Calculated properties

1. Ni5Si3 (P63/mcm): DFT (r2SCAN) √⟨v_F²⟩ 3.84 10⁵ m/s, plasma frequency for light polarized along a 3.13 eV, ω_p (E ∥ b) 3.13 eV, plasma energy along the c direction 4.36 eV